Simulation summary

We ran r2SCAN on CaNb2Ru3 (P4/mmm) and found that its absorption of a small sphere in water (400 to 700 nm) is 9.1 μm²/μm³ and its absorption of a small sphere in water (700 to 1350 nm) is 3.2 μm²/μm³.
When Pd8Au2Al (C2/m) is calculated with r2SCAN, the absorption of a small sphere in water (400 to 700 nm) is 18 μm²/μm³ and the absorption of a small sphere in water (700 to 1350 nm) is 3.8 μm²/μm³.
We ran r2SCAN on SrPd2Ge (P63/mmc) and found that its absorption of a small sphere in water (400 to 700 nm) is 37 μm²/μm³ and its absorption of a small sphere in water (700 to 1350 nm) is 2.9 μm²/μm³.
When BaAu5 (R32) is calculated with r2SCAN, the absorption of a small sphere in water (400 to 700 nm) is 27 μm²/μm³ and the absorption of a small sphere in water (700 to 1350 nm) is 4.6 μm²/μm³.
When MgRh2Ir (Imm2) is calculated with r2SCAN, the absorption of a small sphere in water (400 to 700 nm) is 9.6 μm²/μm³ and the absorption of a small sphere in water (700 to 1350 nm) is 3.0 μm²/μm³.
We ran r2SCAN on Mg3Au4Zn2 (C2/m) and found that its absorption of a small sphere in water (400 to 700 nm) is 14 μm²/μm³ and its absorption of a small sphere in water (700 to 1350 nm) is 2.5 μm²/μm³.
When Hg2InCl (Cmcm) is calculated with r2SCAN+rVV10, the absorption of a small sphere in water (400 to 700 nm) is 10 μm²/μm³ and the absorption of a small sphere in water (700 to 1350 nm) is 4.7 μm²/μm³.
When Ca2InBi6 (C2/m) is calculated with r2SCAN+rVV10, the absorption of a small sphere in water (400 to 700 nm) is 14 μm²/μm³ and the absorption of a small sphere in water (700 to 1350 nm) is 3.8 μm²/μm³.